CaV₂O₂F₈ (C2/m) by r2SCAN+rVV10 => E_form -3.25 eV atom⁻¹
zinc scandium sulfide Zn₂Sc₂S₅ (I4/mmm) by r2SCAN+rVV10 => E_form -1.42 eV atom⁻¹
K₂CrCl₅·H₂O (Pnma) by r2SCAN+U => E_form -1.68 eV atom⁻¹
Pd₂TeSe₆ (P-31m) by HSE => E_form -0.13 eV atom⁻¹
ScTeSe (Cmcm) by r2SCAN+rVV10 => E_form -1.43 eV atom⁻¹
Sr₃Rh₂ intermetallic (Cmmm) by r²SCAN => E_form -0.19 eV atom⁻¹
yttrium nickel silicide YNi₄Si (Cmmm) by rSCAN (remark: doubtful: it includes the strain energy of another functional's geometry) => E_form -0.60 eV atom⁻¹
vanadium nickel carbide VNiC (P-62m) by GGA-PBEsol => E_form -0.17 eV atom⁻¹
Y₃Ir₈Zn intermetallic (R3m) by r²SCAN => E_form -0.63 eV atom⁻¹
barium calcium ruthenium antimonide Ba₂CaRuSb₃ (Cmce) by r²SCAN => E_form -0.84 eV atom⁻¹
CaMg₂Pt intermetallic (Cmcm) by vdW-DF2 => E_form -0.79 eV atom⁻¹
C₁₂H₃₆Cl₃CrO₆S₆ (R-3) by r2SCAN+rVV10 => E_form -0.40 eV atom⁻¹
La2Cu2Al (C2/c) by r²SCAN => E_form -0.29 eV atom⁻¹
Pt2CuSn (I4/mmm) by r²SCAN => E_form -0.36 eV atom⁻¹
lanthanum yttrium selenide La₄YSe₅ (I4/mmm) by r2SCAN+rVV10 => E_form -2.21 eV atom⁻¹
NaLa2NpO6 (P21/c) by r2SCAN+U => E_form -3.34 eV atom⁻¹